DFT results

Ti6CuBi2 (space group P-62m, hexagonal) / r2SCAN / free-carrier plasma frequency 1.75 eV / rms Fermi velocity ⟨v_F²⟩^(1/2) 1.79 ×10⁵ m/s / bulk resistivity × electron mean free path 29.8 ×10⁻¹⁶ Ω m² / smallest intraband plasma frequency 1.06 eV / ω_p,max 2.64 eV / resistivity × MFP along the best axis 13.3 ×10⁻¹⁶ Ω m²
Hf2FeRh (space group P4/mmm, tetragonal) / r2SCAN / free-carrier plasma frequency 4.54 eV / rms Fermi velocity ⟨v_F²⟩^(1/2) 4.92 ×10⁵ m/s / bulk resistivity × electron mean free path 12.4 ×10⁻¹⁶ Ω m² / smallest intraband plasma frequency 4.18 eV / ω_p,max 5.18 eV / resistivity × MFP along the best axis 9.69 ×10⁻¹⁶ Ω m²
Au8ZnSn2 (space group C2/m, monoclinic) / r2SCAN / free-carrier plasma frequency 5.51 eV / rms Fermi velocity ⟨v_F²⟩^(1/2) 8.70 ×10⁵ m/s / bulk resistivity × electron mean free path 15.1 ×10⁻¹⁶ Ω m² / smallest intraband plasma frequency 4.72 eV / ω_p,max 6.25 eV / resistivity × MFP along the best axis 12.5 ×10⁻¹⁶ Ω m²
Zr4N5 (space group I4/m, tetragonal) / r2SCAN / free-carrier plasma frequency 3.42 eV / rms Fermi velocity ⟨v_F²⟩^(1/2) 5.57 ×10⁵ m/s / bulk resistivity × electron mean free path 23.9 ×10⁻¹⁶ Ω m² / smallest intraband plasma frequency 3.27 eV / ω_p,max 3.71 eV / resistivity × MFP along the best axis 21.7 ×10⁻¹⁶ Ω m²
Ti12CoIn3 (space group P4/mmm, tetragonal) / r2SCAN / free-carrier plasma frequency 2.01 eV / rms Fermi velocity ⟨v_F²⟩^(1/2) 1.90 ×10⁵ m/s / bulk resistivity × electron mean free path 25.7 ×10⁻¹⁶ Ω m² / smallest intraband plasma frequency 1.89 eV / ω_p,max 2.07 eV / resistivity × MFP along the best axis 24.3 ×10⁻¹⁶ Ω m²
TaV2Sb (space group P42/mmc) / r2SCAN / free-carrier plasma frequency 1.91 eV / rms Fermi velocity ⟨v_F²⟩^(1/2) 2.61 ×10⁵ m/s / bulk resistivity × electron mean free path 37.5 ×10⁻¹⁶ Ω m² / smallest intraband plasma frequency 1.89 eV / ω_p,max 1.93 eV / resistivity × MFP along the best axis 37.0 ×10⁻¹⁶ Ω m²
La3BiPO (space group P21/m) / r2SCAN+rVV10 / free-carrier plasma frequency 2.09 eV / rms Fermi velocity ⟨v_F²⟩^(1/2) 3.39 ×10⁵ m/s / bulk resistivity × electron mean free path 40.1 ×10⁻¹⁶ Ω m² / smallest intraband plasma frequency 1.65 eV / ω_p,max 2.33 eV / resistivity × MFP along the best axis 31.9 ×10⁻¹⁶ Ω m²
Ag3Al5 (space group Amm2, orthorhombic) / r2SCAN / free-carrier plasma frequency 6.74 eV / rms Fermi velocity ⟨v_F²⟩^(1/2) 9.92 ×10⁵ m/s / bulk resistivity × electron mean free path 11.8 ×10⁻¹⁶ Ω m² / smallest intraband plasma frequency 6.47 eV / ω_p,max 7.14 eV / resistivity × MFP along the best axis 10.4 ×10⁻¹⁶ Ω m²
Y6Zn23 (space group Fm-3m, cubic) / r2SCAN / free-carrier plasma frequency 3.30 eV / rms Fermi velocity ⟨v_F²⟩^(1/2) 4.83 ×10⁵ m/s / bulk resistivity × electron mean free path 23.4 ×10⁻¹⁶ Ω m²
Ag2InGa (space group R-3m) / r2SCAN / free-carrier plasma frequency 8.83 eV / rms Fermi velocity ⟨v_F²⟩^(1/2) 12.9 ×10⁵ m/s / bulk resistivity × electron mean free path 8.38 ×10⁻¹⁶ Ω m² / smallest intraband plasma frequency 7.58 eV / ω_p,max 9.39 eV / resistivity × MFP along the best axis 7.39 ×10⁻¹⁶ Ω m²
La3InGa2 (space group P4/mmm, tetragonal) / r2SCAN / free-carrier plasma frequency 3.31 eV / rms Fermi velocity ⟨v_F²⟩^(1/2) 5.26 ×10⁵ m/s / bulk resistivity × electron mean free path 29.1 ×10⁻¹⁶ Ω m² / smallest intraband plasma frequency 2.84 eV / ω_p,max 3.52 eV / resistivity × MFP along the best axis 24.1 ×10⁻¹⁶ Ω m²
TbCo9Si4 (space group I4/mcm) / r2SCAN / free-carrier plasma frequency 2.35 eV / rms Fermi velocity ⟨v_F²⟩^(1/2) 2.92 ×10⁵ m/s / bulk resistivity × electron mean free path 29.5 ×10⁻¹⁶ Ω m² / smallest intraband plasma frequency 2.25 eV / ω_p,max 2.52 eV / resistivity × MFP along the best axis 25.8 ×10⁻¹⁶ Ω m²
SrCoIrP2 (space group I-4m2, tetragonal) / r2SCAN / free-carrier plasma frequency 4.28 eV / rms Fermi velocity ⟨v_F²⟩^(1/2) 5.37 ×10⁵ m/s / bulk resistivity × electron mean free path 14.9 ×10⁻¹⁶ Ω m² / smallest intraband plasma frequency 4.21 eV / ω_p,max 4.32 eV / resistivity × MFP along the best axis 14.6 ×10⁻¹⁶ Ω m²
Sc5GaSn3 (space group P63/mcm, hexagonal) / r2SCAN / free-carrier plasma frequency 2.38 eV / rms Fermi velocity ⟨v_F²⟩^(1/2) 2.24 ×10⁵ m/s / bulk resistivity × electron mean free path 20.9 ×10⁻¹⁶ Ω m² / smallest intraband plasma frequency 1.97 eV / ω_p,max 3.04 eV / resistivity × MFP along the best axis 13.3 ×10⁻¹⁶ Ω m²
Y2Au3Ga5 (space group P-4m2) / r2SCAN / free-carrier plasma frequency 5.13 eV / rms Fermi velocity ⟨v_F²⟩^(1/2) 7.78 ×10⁵ m/s / bulk resistivity × electron mean free path 15.6 ×10⁻¹⁶ Ω m² / smallest intraband plasma frequency 4.20 eV / ω_p,max 5.53 eV / resistivity × MFP along the best axis 13.6 ×10⁻¹⁶ Ω m²
Nb6BiSb (space group Pm-3, cubic) / r2SCAN / free-carrier plasma frequency 2.21 eV / rms Fermi velocity ⟨v_F²⟩^(1/2) 3.31 ×10⁵ m/s / bulk resistivity × electron mean free path 35.6 ×10⁻¹⁶ Ω m²
CrPd3Cu (space group C2/c) / r2SCAN / free-carrier plasma frequency 3.07 eV / rms Fermi velocity ⟨v_F²⟩^(1/2) 2.65 ×10⁵ m/s / bulk resistivity × electron mean free path 16.5 ×10⁻¹⁶ Ω m² / smallest intraband plasma frequency 2.53 eV / ω_p,max 3.88 eV / resistivity × MFP along the best axis 11.4 ×10⁻¹⁶ Ω m²
Hf6RuTe2 (space group P-62m) / r2SCAN / free-carrier plasma frequency 3.66 eV / rms Fermi velocity ⟨v_F²⟩^(1/2) 4.67 ×10⁵ m/s / bulk resistivity × electron mean free path 17.7 ×10⁻¹⁶ Ω m² / smallest intraband plasma frequency 1.97 eV / ω_p,max 5.69 eV / resistivity × MFP along the best axis 7.51 ×10⁻¹⁶ Ω m²
TiTa5Mn4 (space group P4/mmm) / r2SCAN / free-carrier plasma frequency 4.05 eV / rms Fermi velocity ⟨v_F²⟩^(1/2) 4.85 ×10⁵ m/s / bulk resistivity × electron mean free path 15.0 ×10⁻¹⁶ Ω m² / smallest intraband plasma frequency 2.93 eV / ω_p,max 4.51 eV / resistivity × MFP along the best axis 12.0 ×10⁻¹⁶ Ω m²
Au8In2Al (space group Immm) / r2SCAN / free-carrier plasma frequency 6.66 eV / rms Fermi velocity ⟨v_F²⟩^(1/2) 10.7 ×10⁵ m/s / bulk resistivity × electron mean free path 12.5 ×10⁻¹⁶ Ω m² / smallest intraband plasma frequency 5.66 eV / ω_p,max 7.53 eV / resistivity × MFP along the best axis 10.3 ×10⁻¹⁶ Ω m²
Y2Rh5SnSi2 (space group P4/mbm, tetragonal) / r2SCAN / free-carrier plasma frequency 3.69 eV / rms Fermi velocity ⟨v_F²⟩^(1/2) 4.47 ×10⁵ m/s / bulk resistivity × electron mean free path 17.6 ×10⁻¹⁶ Ω m² / smallest intraband plasma frequency 2.50 eV / ω_p,max 5.34 eV / resistivity × MFP along the best axis 9.43 ×10⁻¹⁶ Ω m²
LuNiPb (space group P-62m, hexagonal) / r2SCAN / free-carrier plasma frequency 3.22 eV / rms Fermi velocity ⟨v_F²⟩^(1/2) 4.82 ×10⁵ m/s / bulk resistivity × electron mean free path 24.4 ×10⁻¹⁶ Ω m² / smallest intraband plasma frequency 1.71 eV / ω_p,max 5.02 eV / resistivity × MFP along the best axis 10.9 ×10⁻¹⁶ Ω m²
FeRuRh3 (space group P21/m, monoclinic) / r2SCAN / free-carrier plasma frequency 3.21 eV / rms Fermi velocity ⟨v_F²⟩^(1/2) 2.41 ×10⁵ m/s / bulk resistivity × electron mean free path 12.7 ×10⁻¹⁶ Ω m² / smallest intraband plasma frequency 2.74 eV / ω_p,max 3.47 eV / resistivity × MFP along the best axis 10.6 ×10⁻¹⁶ Ω m²
AgOs2F12 (space group P-1, triclinic) / r2SCAN+rVV10 / free-carrier plasma frequency 0.33 eV / rms Fermi velocity ⟨v_F²⟩^(1/2) 0.49 ×10⁵ m/s / bulk resistivity × electron mean free path 235 ×10⁻¹⁶ Ω m² / smallest intraband plasma frequency 0.24 eV / ω_p,max 0.39 eV / resistivity × MFP along the best axis 176 ×10⁻¹⁶ Ω m²